First-principles data

Formula  Symmetry  System  Theory  Result  experiment
B2 AuMg  Pm-3m  -  r²SCAN  length of lattice vector a 3.271 Å; ρ_calc 10.50 g/cc; mean nearest-neighbour distance 2.833 Å; shortest Au nearest-neighbour distance 2.833 Å; maximum first-shell bond length around gold 2.833 Å  a = 3.259 Å (CsCl type)
orthorhombic germanium monosulfide  -  -  r2SCAN+rVV10  density of states effective mass of holes 1.2 m0; N_v at 300 K 3.4e+19 cm⁻³; energy separation ΔE to the next valence band 0.56 eV  -
La2ScMg  P4mm  -  r²SCAN  Fermi-level density of states 0.97 per eV per atom  -
Ba2GaSbS5  Pnma  -  r2SCAN and r2SCAN+rVV10  frequency of the highest polar LO mode 398 cm^-1  -
Cu6IrO8Cl  Fm-3m  -  r²SCAN  E_hull 0.0 meV per atom; cohesion energy 4.20 eV/atom; ρ_calc 6.61 g/cc; energy of formation including the spin-orbit interaction -0.805 eV/atom  -
Ir11Zn6B5  Pmm2  iridium-193 Mössbauer spectra  r²SCAN  mean isomer shift δ with respect to metallic iridium -0.58 mm/s  -
SrMg4AgIn2  R-3m  -  r²SCAN  unscreened intraband plasma energy 4.01 eV; minimum unscreened plasma energy over polarizations 3.77 eV; lowest-energy plasmon 10.41 eV; −ε_1/ε_2 at 633 nm 0.43; α_s (opaque sample) 30 %; T_vis of a 10 nm film 13 %  -
TiWNiAl5  P2  -  LDA  electronic density of states near the Fermi level (within about 0.2 eV) 0.602 states/eV per atom  -
Ni5Pt2GaSi2  P4/mbm  -  r²SCAN  mean Bader effective charge Q_B of Ni -0.09 e; mean Bader effective charge Q_B of Pt -0.91 e; mean Bader effective charge Q_B of Ga 0.49 e; mean Bader effective charge Q_B of Si 0.90 e  -
La5Ti4O15  P-3c1  -  r²SCAN  μ_0M_s 0.040 T; spin polarisation P(E_F) 88 %  -
CuGaTeS  Cc  -  r²SCAN  minimum copper–sulfur bond distance d_min 2.29 Å; minimum gallium–sulfur bond distance d_min 2.33 Å; minimum copper–tellurium bond distance d_min 2.58 Å  -
Ag2P2O5F2  C2/c  mobile holes (h⁺)  HSE06 + spin-orbit coupling  thermopower at 300 K for a doping level of 1e+18 cm⁻³ 715 μV/K; thermopower at 300 K for a doping level of 1e+19 cm⁻³ 516 μV/K; thermopower at 300 K for a doping level of 1e+20 cm⁻³ 319 μV/K; thermopower at 300 K for a doping level of 1e+21 cm⁻³ 132 μV/K  -